Computed values

PBE run on LuSi2NbO8 (I-4m2) finished: unit-cell volume (24 atoms) = 262.8 Å³
GAM run on TaNbMo4 (P-3m1) finished: unit-cell volume (6 atoms) = 98.79 Å³
r2SCAN run on MnPa2Se6 (P2_1/c) finished: unit-cell volume = 430.4 Å³, number of atoms in the cell = 18
r²SCAN+rVV10 run on In2Se5 (C2/m) finished: unit-cell volume = 1550 Å³, number of atoms in the cell = 56